Simulation summary

We ran PET-OMat-S (machine-learned potential) on Ba2YAsO6 (Fm-3m) and found that its longitudinal speed of sound in a polycrystal is 6.274 km/s, its transverse speed of sound in a polycrystal is 3.635 km/s and its elastic Debye temperature is 495.8 K.
When Sc3HfSn2C2 (P3m1) is calculated with DFT-r2SCAN, the elastic constant (C11) is 225 GPa, the elastic constant (C12) is 61.3 GPa, the elastic constant (C13) is 53.0 GPa, the elastic constant (C33) is 217 GPa, the elastic constant (C44) is 69.3 GPa and the elastic constant (C14) is -3.4 GPa.
When Hf3Pd4Si4 (Immm) is calculated with DFT-r2SCAN, the elastic constant (C11) is 283 GPa, the elastic constant (C12) is 134 GPa, the elastic constant (C13) is 120 GPa, the elastic constant (C22) is 289 GPa, the elastic constant (C23) is 111 GPa and the elastic constant (C33) is 332 GPa.
When ordered Mg0.25Hg0.75S0.5Te0.5 (Amm2) is calculated with DFT-r2SCAN, the lowest optical phonon at the zone centre (negative if imaginary) is 12.01 cm⁻¹.
When a cubic ScNiSb(110)/hexagonal Si3N4(11-20) heterostructure is calculated with r2SCAN+rVV10 with HSE06 band edges, the valence offset (film less substrate) is 2.45 eV and the conduction offset (film less substrate) is -2.98 eV.
We ran r2SCAN+U on AgCuMgF6 (C2/c) and found that its volume is 12.5 Å³ per atom.
When PtAuTe3 (P21/m) is calculated with r2SCAN+rVV10, the volume is 27.2 Å³ per atom.
When HfIn2Ga (I4/mmm) is calculated with DFT-r2SCAN (remark: metallic, and in good metals electrons carry most of the heat), the bulk over shear modulus is 1.59, the longitudinal sound speed is 4.26 km/s, the transverse sound speed is 2.49 km/s, the mean sound speed is 2.76 km/s, the Debye temperature is 302 K and the minimum lattice thermal conductivity is 0.69 W/(m K).
When Sc3S (Cmcm) is calculated with DFT-r2SCAN, the highest phonon frequency is 306 cm-1, the mean phonon frequency is 200 cm-1, the Debye temperature of the mean phonon frequency is 383 K, the widest phonon gap is 6 cm-1, the zero point energy is 37.1 meV/atom and the isochoric specific heat at 298 K is 0.551 J/(g K).
We ran r2SCAN+rVV10 with HSE06 band edges on F on the S site (FS) in delta-germanium disulfide (I41/acd) (16d site (0, 0.25, 0.01)) and found that its unpaired electrons (charge +1) is 0.00, its unpaired electrons (charge 0) is 1 and its unpaired electrons (charge -1) is 0.00.
We ran DFT (LDA) on VMoS3Se (P3m1) (remark: doubtful: it includes the strain energy of another functional's geometry) and found that its formation energy is -0.94 eV per atom.
When electrons trapped by the film itself in O-Nb glass (28.6 at.% Nb, balance O) is calculated with DFT-HSE06 (remark: this method failed its lab check; a learned potential made the glass), the standard deviation over sites of the transition level above valence band (0/-1) is 0.12 eV, the standard deviation over sites of the transition level above valence band (-1/-2) is 0.33 eV and the standard deviation over sites of the transition level above valence band (0/-2) is 0.17 eV.